DFT results

[r²SCAN+rVV10] HgCd2Se3 (Cc), at 300 K: frequency ω at which the normalized cumulative κL reaches 50% = 26 cm-1, frequency ω at which the normalized cumulative κL reaches 90% = 91 cm-1